Simulation summary

| crystal | space group | system | functional | remark | result |
|---|---|---|---|---|---|
| BaSrO2 | R-3m | interstitial Br | r2SCAN, against HSE06's band edges | - | donor ionisation energy (EC − ED) 2.16 eV; ionisation energy of the defect's deepest level with respect to the closer band edge 1.91 eV |
| AgMgGaSe3 | Cm | vacancy on the selenium sublattice (V_Se) | r2SCAN, against HSE06's band edges | - | donor ionisation energy (EC − ED) 1.19 eV; ionisation energy of the defect's deepest level with respect to the closer band edge 0.08 eV |
| wolframite-type ScNbO4 | P2/c | Mg on Sc's site | r2SCAN, against HSE06's band edges | - | donor ionisation energy (EC − ED) 4.35 eV; ionisation energy of the defect's deepest level with respect to the closer band edge 0.94 eV; acceptor charge transition level referenced to the VBM 0.94 eV |
| Cu2Ga2Te3S | C2 | titanium substitutional on copper (Ti_Cu) | r2SCAN+rVV10, against HSE06's band edges | - | donor ionisation energy (EC − ED) 0.28 eV; acceptor charge transition level referenced to the VBM 1.20 eV; ionisation energy of the defect's deepest level with respect to the closer band edge 0.28 eV; peak emission energy Eem of the defect 0.95 eV; classical capture barrier 2.02 eV |
| Li8TaNb7O24 | R3 | V on Nb's site | r2SCAN, against HSE06's band edges | - | donor ionisation energy (EC − ED) 3.81 eV; acceptor charge transition level referenced to the VBM 3.48 eV; ionisation energy of the defect's deepest level with respect to the closer band edge 1.56 eV; peak emission energy Eem of the defect 2.37 eV; classical capture barrier 1.28 eV |
| Ba4Ti3O10 | Fmm2 | sodium in an interstitial position (Na_i) | r2SCAN, against HSE06's band edges | with a trapped carrier that spread in a larger cell | donor ionisation energy (EC − ED) 0.38 eV; ionisation energy of the defect's deepest level with respect to the closer band edge 0.38 eV |
| Sr3Al2O5Te | P4/mmm | hydrogen in an interstitial position (H_i) | r2SCAN, against HSE06's band edges | - | donor ionisation energy (EC − ED) 1.31 eV; acceptor charge transition level referenced to the VBM 0.19 eV; ionisation energy of the defect's deepest level with respect to the closer band edge 0.19 eV; formation energy of interstitial H⁺ with the Fermi level at the valence band maximum 1.38 eV |
| Sr2GeO4 (strontium orthogermanate) | Pna2_1 | lithium in an interstitial position (Li_i) | r2SCAN, against HSE06's band edges | - | donor ionisation energy (EC − ED) 0.98 eV; ionisation energy of the defect's deepest level with respect to the closer band edge 0.98 eV |